Computed values

At the PBEsol level, the (10-10) surface plane of PdNi intermetallic in No. 166 (5.4-Å-thick slab) shows a γ_surf of 2.1 J/m2.
According to PBE+D3(BJ), a freestanding sheet of gold indium selenide AuInSe2 (bilayer, one layer rotated by 180°, Au directly above Se) has an average DOS within approximately ±0.2 eV of the Fermi level of 0.153 states/eV per atom and an interlayer binding energy of the bilayer of 0.347 J/m2.
At the PBEsol level, beta-Sn in I41/amd (at 4 GPa) shows a (ρλ)_ab of 7.601 10⁻¹⁶ Ω m² and a c-axis resistivity scaling figure of merit (ρ_0λ) of 8.853 10⁻¹⁶ Ω m².
At the PET-OMAD-S (machine-learned potential) level, Al3AsSb2 in No. 156 (remark: without LO-TO splitting) shows a maximum zone-center phonon frequency (no LO-TO splitting) of 346 cm^-1.
At the PBEsol level, sillimanite (Al2SiO5) in Pnma (-1% uniaxial strain along [001]) shows a longest Si–X distance (X = first-shell neighbor) of 1.654 angstrom and an average strain perpendicular to the loading direction of 0.257 %.
At the PBEsol+D3 level, Li3Sb in Fm-3m (-0.8% uniaxial strain along [110]) (remark: doubtful: the result may have an error that comes from the set-up or the analysis) shows an electron effective mass m* of 0.36 m0.
According to r2SCAN+rVV10, α-K2Te2 has a bulk elastic modulus of 16 GPa.
At the HSEsol level, GeC in No. 166 (+3% [1-100] uniaxial strain) shows a calculated direct band gap of 2.071 eV.
At the PBEsol level, In2BAs2Sb in I-4m2 (remark: without LO-TO splitting) shows a maximum zone-center phonon frequency (no LO-TO splitting) of 447 cm^-1.
At the r2SCAN+U level, the manganese fluoride MnF2 in No. 205 shows a ρ of 4.28 g/cm3 and an energy above the lowest-energy combination of other phases of 8 meV atom⁻¹. In the lab, MnF2 (rutile, P42/mnm) shows a density of 3.922 g/cm³ (298 K, pycnometry).
According to HSE06+D3, Zn2SiH2F6 in No. 64 has a mean atomic volume of 13 Å³ per atom.
At the r2SCAN level, Ag in Fm-3m (+3% shear strain between [001] and [110]) shows a room-temperature resistivity of 2 μΩ·cm. Measurements on unstrained Ag (Fm-3m) find a resistivity of 1.59 μΩ cm (DC).
At the r2SCAN level, the copper zinc oxide CuZnO2 in No. 51 shows a total magnetic moment per atom of 0.0 Bohr magnetons per atom.
According to r2SCAN, hexagonal close-packed Y ((11-20) plane strained biaxially by -1.5%) has a calculated energy gap of 0.0 eV. In the lab, unstrained Y (α, P63/mmc) shows a band gap of 0 eV (a metal, no gap).
At the HSEsol level, the potassium lithium tin arsenide KLiSnAs2 in No. 119 shows a calculated energy gap of 0.6 eV.
At the PBEsol level, the calcium rhodium phosphide CaRh2P2 in No. 139 (wavelength: 800, thickness: 10) shows a chroma of 5, a solar absorption efficiency of a flat surface of 47 %, a luminous transmittance in daylight (10 nm film) of 32 %, a hyperbolic bandwidth of 0.00 eV and an absolute reflectance anisotropy between polarizations at 800 nm of 15 points.
At the PBEsol level, Mg3CdAg4 in Im-3m shows a ΔE_f of -0.2 eV atom⁻¹.
According to PBEsol, β-MgPd3 in Pm-3m has a room-temperature resistivity of 9 μΩ·cm.
According to PBE, a Sb(Te) center in a sheet of B2CTe (with 25% antimony) (remark: doubtful) has a vacuum work function of 3.1 eV.
According to r2SCAN+rVV10, ThSnBr6 in P42/m has a ρ of 5.55 g/cm3, an energy above the lowest-energy combination of other phases of 83 meV atom⁻¹ and a cohesive energy of 3.80 eV atom⁻¹.
According to TASK, SrGaSbO in R3m has a calculated TASK lowest direct band gap minus fundamental band gap of 0.09 eV.
According to r2SCAN, PuIr2 intermetallic in No. 227 has a total magnetic moment per atom of 0.0 Bohr magnetons per atom.
According to HSE06, the holmium silver selenide HoAgSe2 in No. 156 (remark: 4f levels left out) has a calculated energy gap of 2.6 eV.
At the r2SCAN+rVV10 level, Cs3Cr2H3F6 in No. 8 shows a calculated smallest valence-to-conduction band separation at the same k-point of 3.09 eV.
At the r2SCAN level, the barium yttrium sulfide BaY2S4 in No. 63 shows a ρ of 4.05 g/cm3 and a cohesive energy of 5.62 eV atom⁻¹. When BaY2S4 (CaFe2O4 type, Pnma) is measured, the density is 4.03 g/cm³ (X-ray density).
At the r2SCAN level, the manganese platinum oxide MnPtO2 in No. 12 shows a ρ of 10.19 g/cm3, a cohesive energy of 5.05 eV atom⁻¹ and a total density of states (TDOS) at E_F of 0.125 per eV per atom.
According to PBE, a freestanding sheet of titanium selenide TiSe2 (parallel-stacked bilayer, Se on top of Ti) (remark: doubtful) has an ionization energy of 6.0 eV.
At the r2SCAN level, Pd2AgSn intermetallic in No. 187 shows a (ρλ)_ab of 11.86 10⁻¹⁶ Ω m² and a c-axis resistivity scaling figure of merit (ρ_0λ) of 16.30 10⁻¹⁶ Ω m².
According to optB86b-vdW, Sc2SiI2 in No. 166 has a ρ of 4.48 g/cm3, an energy above the lowest-energy combination of other phases of 15 meV atom⁻¹ and a total density of states (TDOS) at E_F of 0.22 per eV per atom.
According to r2SCAN+rVV10, from the Fermi surface, Sr5Tl4I2 in I4/mmm has a directionally averaged Drude plasma energy of 4.00 eV.
At the r2SCAN+rVV10 level, the sodium yttrium mercury sulfide NaYHgS3 in No. 11 shows a total magnetic moment per atom of 0.0 Bohr magnetons per atom.
According to r2SCAN, BaPd2Ge in P63/mmc has a ΔE_f of -0.7 eV atom⁻¹.